First-principles data

SrCrF₆ (No. 148); r²SCAN+U; elastic constant C11 23.8 GPa; elastic constant C12 1.3 GPa; elastic constant C13 9.7 GPa; elastic constant C33 38.2 GPa; elastic constant C44 21.9 GPa; elastic constant C14 -9.3 GPa
dicobalt nitride (Co₂N) (No. 58), (001) biaxial strain, ε = +2.4%; DFT (r2SCAN); min. optical phonon freq. at Γ (imag. as negative) 104.6 1/cm
C₉H₆CoN₈O₂ (No. 5); r²SCAN+rVV10; E_above_hull 402 meV per atom; cohesive energy 5.02 eV per atom; calculated density 1.94 g/cm³
Pd₂AuF₆ (No. 12); r²SCAN+rVV10; bulk layer spacing d 3.05 Å; shortest interlayer contact distance d_min 2.85 Å
NbFe₆P₄ (No. 187); DFT (r2SCAN); Nb 4d orbital occupancy per atom 4.4; centroid of the occupied Nb 4d PDOS (EF = 0) -3.26 eV; Fe 3d orbital occupancy per atom 6.9; centroid of the occupied Fe 3d PDOS (EF = 0) -2.63 eV; P 3p orbital occupancy per atom 3.7; centroid of the occupied P 3p PDOS (EF = 0) -5.60 eV
(NO₂)MoOF₅ (No. 8); r²SCAN+rVV10; magnetic moment per atom 0.00 μB per atom
CsRbSc₂O₄ (No. 187); DFT (r2SCAN); min. optical phonon freq. at Γ (imag. as negative) 56.13 1/cm; average ε∞ 3.997; polarization-averaged long-wavelength refractive index 1.999; birefringence (ne − no) -0.111
MgZrRhZn (No. 216); DFT-LDA; bulk modulus K 135 GPa
NiCr2PaO8 (I-4m2); r²SCAN+U; nearest-neighbour bond length d(Cr–O) 1.71 Å; nearest-neighbour bond length d(Pa–O) 2.14 Å; nearest-neighbour bond length d(Ni–O) 2.17 Å
CaLu₂Ru (No. 123); DFT (r2SCAN); calculated density 7.698 g/cm³; mean nearest-neighbour distance 2.993 Å; a 3.379 Å; unit-cell parameter c 9.280 Å; mean Lu-site bond distance (CN = 9) 3.126 Å
YMg₅Ir₂ (No. 71); DFT (r2SCAN); Y-site Vzz 12.9 ×10²¹ V/m²; η of the EFG at Y 0.06
CaRh₃Cu₂ (No. 191); DFT (r2SCAN); enthalpy of formation -0.14 eV per atom
In4P2AsSb (I-4); DFT (r2SCAN); enthalpy of formation -0.32 eV per atom
Co₃Ni₇ (No. 12); DFT (r2SCAN); ρ × λ (worst axis) 8.86 ×10⁻¹⁶ Ω m²; degree of spin polarization of the current 62 %
Mg₃RhSn₂ (No. 71); DFT (r2SCAN); elastic constant C44 4.7 GPa; elastic constant C55 24.5 GPa; elastic constant C66 39.7 GPa
CdCo₂F₆ (No. 162); hybrid DFT (HSE06); computed smallest direct gap 3.99 eV